DFT results

formula  space group  method  volume of the unit cell [Å³]  number of formula units Z  volume per atom [Å³]
SnHgCu2SSe3  Cm, no. 8  PET-OMat-S (machine-learned potential)  392.8  2  24.55